Computed values

Crystal, Symmetry, Method, Result
TmPtAs, P63/mmc, DFT (r2SCAN), unit-cell volume (12 atoms) 233.4 Å³; volume per atom 19.45 Å³
HfZrNb2Ge2, I4mm, HISS, unit cell volume 218.8 Å³; number of atoms in the cell 12; volume per atom 18.24 Å³